Calculated properties

DFT (r2SCAN) run on Hf₂OCl₅ in I4/mmm, No. 139, -2% (001) biaxial strain finished: strain normal to the (001) plane = 0.642 %